DFT results

Formula & Space group & System & Method & Result \\
\hline
Ba2PdTe & R-3m & - & r²SCAN+rVV10, harmonic, at constant volume & r²SCAN-calculated harmonic lattice heat capacity Cv at 298 K 98.8 J/(mol K) \\
Zr3Al2C4 & R-3m & - & PET-MAD, harmonic, at constant volume, on a structure that the potential relaxed and DFT didn't & lattice specific heat Cv at 298 K (harmonic phonons, ML potential) 166.5 J/(mol K) \\
CaPbSn & R3m & - & PBEsol, quasi-harmonic to first order, at constant pressure, with the electrons' part, if any & Cp at room temperature (PBEsol) 74.7 J/(mol K) \\
OsSbS & P21/c & - & r²SCAN, harmonic, at constant volume & r²SCAN-calculated harmonic lattice heat capacity Cv at 298 K 66.9 J/(mol K) \\
nickeline (NiAs) & - & - & PET-OMAD-S (machine-learned potential) & lowest q = 0 optical phonon frequency ν_opt (minus sign if imaginary) 130.8 cm⁻¹; orientation-averaged linear thermal expansion coefficient αL(300 K) 13.02 ppm/°C; CTE perpendicular to c at room temperature 10.13 ppm/°C; linear thermal expansion coefficient parallel to the c axis at room temperature 18.82 ppm/°C; mean Gruneisen parameter ⟨γ⟩ (300 K) 1.996; Cp at room temperature 48.20 J/(mol K) \\
Cs2K2CdP2 & R-3m & element: K & r²SCAN+rVV10, harmonic & ratio of upper to lower edge energy of the lowest-energy phonon gap with the r2SCAN meta-GGA (taken as 1 if gapless) 1.12; r2SCAN-calculated energy of zero-point motion 20.2 meV per atom; r²SCAN-calculated S_vib at 298 K 330.4 J/(mol K); mean vibration frequency of potassium atoms with the r²SCAN meta-GGA 92 cm⁻¹; mean force constant of K (r2SCAN) 22 N/m; RMS displacement of K along one axis at 0 K (r2SCAN) 0.0732 Å \\
CaMg2Ag & Cmcm & - & r²SCAN, harmonic, at constant volume & r²SCAN-calculated harmonic lattice heat capacity Cv at 298 K 95.2 J/(mol K) \\
BiInTe3 & R3m & - & a learned potential, harmonic, on a structure that the potential relaxed and DFT didn't & upper-to-lower edge frequency ratio of the lowest phonon band gap (machine-learning potential, 1 if no gap) 1; zero-point vibrational energy (ZPVE) from a machine-learning interatomic potential 16.1 meV per atom; harmonic lattice entropy at 298 K from ML force field phonons 249.5 J/(mol K) \\
Ag2InGaS4 & I-4 & element: Ag & a learned potential, harmonic, on a structure that the potential relaxed and DFT didn't & upper-to-lower edge frequency ratio of the lowest phonon band gap (machine-learning potential, 1 if no gap) 1.14; zero-point vibrational energy (ZPVE) from a machine-learning interatomic potential 35.6 meV per atom; harmonic lattice entropy at 298 K from ML force field phonons 281.6 J/(mol K); silver phonon band centre from a machine-learned interatomic potential 71 cm⁻¹; one-dimensional root-mean-square displacement of silver at 298 K (MLIP) 0.175 Å \\
C15 ScAl2 & Fd-3m & - & PET-OMAD-S (machine-learned potential) & lowest q = 0 optical phonon frequency ν_opt (minus sign if imaginary) 123.0 cm⁻¹; orientation-averaged linear thermal expansion coefficient αL(300 K) 10.16 ppm/°C; mean Gruneisen parameter ⟨γ⟩ (300 K) 1.161; Cp at room temperature 68.25 J/(mol K); S at 298.15 K 78.60 J/(mol K) \\
BaGaSn & P-6m2 & - & r²SCAN, harmonic, at constant volume & r²SCAN-calculated harmonic lattice heat capacity Cv at 298 K 72.9 J/(mol K) \\
Ta3TiC4 & Pm-3m & - & PET-OMAD-S (machine-learned potential) & orientation-averaged linear thermal expansion coefficient αL(300 K) 6.222 ppm/°C; mean Gruneisen parameter ⟨γ⟩ (300 K) 1.934; Cp at room temperature 146.00 J/(mol K); S at 298.15 K 155.36 J/(mol K) \\